DFT-LDA run on Ag3AuIn4O8 (R-3m, rhombohedral) (remark: doubtful: it includes the strain energy of another functional's geometry) finished: energy of mixing from AgInO2 and AuInO2 in the R-3m structure = -6.743 meV/atom